formula  space group  lab value  method  static dielectric constant
bixbyite indium oxide  -  -  r2SCAN+D4  10.4
monoclinic SrLa2IrO6  P21/c  -  PBEsol+U  23.1
orthorhombic Mg2Cd2SeS3  Pmm2  -  r2SCAN meta-GGA  23.7
ZnB2SiO6  R-3  -  GGA-PBEsol  10.3
rhombohedral SrAg2PbCl6  R-3  -  GGA-PBEsol  11.9
trigonal Na2SnF6 (sodium hexafluorostannate)  P-31m  -  GGA-PBEsol  5.1
tetragonal MgScON  P4/mmm  -  r2SCAN meta-GGA  27.3
orthorhombic Li8SnGeO8  Amm2  -  GGA-PBEsol  7.4
HoSI  Pmmn  -  r2SCAN and r2SCAN+rVV10  9.1
monoclinic Mg2V3O8  C2/m  -  r2SCAN+U and HSE06  24.7
triclinic CuAuF5  P-1  -  r2SCAN and HSE06  4.7
8H-zinc sulfide  -  ZnS (phase not stated): static permittivity = 8.3 (300 K)  r2SCAN meta-GGA  8.5
ZrP2O6F2  P-3m1  -  r2SCAN and r2SCAN+rVV10  7.2
monoclinic InMoO4F  C2/m  -  r2SCAN meta-GGA  6.0
orthorhombic CaMo2O4  Pnma  -  r2SCAN+U and HSE06  12.4
MgCrF5  C2/c  -  r2SCAN+U and HSE06  11.4